DFT (r2SCAN) gives Sc4TiMnCu6 (P-3m1) (remark: another spin order may be lower) a net magnetisation per formula unit of 4.47 μ_B.
DFT (PBEsol) gives cubic Mn4CoIr7Al4 (#215) (remark: another spin order may be lower) a net magnetic moment of 16.04 μB per formula unit.
DFT (r2SCAN) predicts that tetragonal Cd2FeGe2O7 (#113) (remark: another spin order may be lower) has a magnetic moment of 4.37 μB/formula unit.
DFT (r2SCAN) predicts that monoclinic LiTiO2 (#8) has a net magnetic moment of 0.00 μB per formula unit.